Calculated properties

WC predicts that Ta3Mn3Sb2 in Pmm2 (remark: another spin order may be lower) has a total spin moment per formula unit of 5.75 μB.
r2SCAN gives CuNb3O8 in Ibam a total spin moment per formula unit of 0.00 μB.
HSE06 gives MnAlZrO5 in Cmc21 a total spin moment per formula unit of 0.00 μB.
r2SCAN predicts that Pt6P in P4/mmm has a total spin moment per formula unit of 0.00 μB.
r²SCAN+rVV10 predicts that TlScO2 in Pmmn has a total spin moment per formula unit of 0.00 μB.
HSEsol gives stannite Cu2MnSnS4 in I-42m (remark: other calculations of this phase find no net moment) a total spin moment per formula unit of 5.00 μB.
r2SCAN predicts that Cd5Te4S in I-4 has a total spin moment per formula unit of 0.00 μB.
PBEsol predicts that W2Mo5Tc4RuAl2 in P4/mmm has a total spin moment per formula unit of 0.00 μB.
PBEsol predicts that ScMnBr5 in C2/c (remark: another spin order may be lower) has a total spin moment per formula unit of 5.00 μB.
r2SCAN predicts that Zr6Fe7 in R-3m (remark: other calculations of this phase find no net moment) has a total spin moment per formula unit of 10.94 μB.
PBEsol gives InTiAs2 in P3m1 (remark: another spin order may be lower) a total spin moment per formula unit of 0.78 μB.
r²SCAN+U gives Sr7Cu8PdO16 in C2/m (remark: the magnetic order is undecided) a total spin moment per formula unit of 2.00 μB.
r2SCAN predicts that MnRu in Pm-3m has a total spin moment per formula unit of 3.1 μB.
r2SCAN predicts that Ti3B2N2 in R-3m has a total spin moment per formula unit of 0.00 μB.
r²SCAN+rVV10 gives Ca5Sb2Te3Cl10 in R-3m a total spin moment per formula unit of 0.00 μB.
r2SCAN gives Mn2V3AlS8 in R-3m (remark: another spin order may be lower) a total spin moment per formula unit of 4.00 μB.
r2SCAN predicts that Li3MnCuP2 in P4/nmm has a total spin moment per formula unit of 0.00 μB.
r2SCAN predicts that Sr4FeCuZn2Ge4 in P3m1 has a total spin moment per formula unit of 0.00 μB.
r2SCAN gives Sc3Cu5 in P-62m a total spin moment per formula unit of 0.00 μB.
PBEsol gives Co3CdN in Pm-3m a total spin moment per formula unit of 3.00 μB.
r2SCAN predicts that Nd2TiO2Se3 in Cmcm (remark: 4f moments left out) has a total spin moment per formula unit of 0.00 μB.
r2SCAN gives Co2NiBe3 in Cmcm a total spin moment per formula unit of 0.00 μB.
r2SCAN gives Al2BiP in I-42d a total spin moment per formula unit of 0.00 μB.
r2SCAN gives LaSb2 in C2/m a total spin moment per formula unit of 0.00 μB.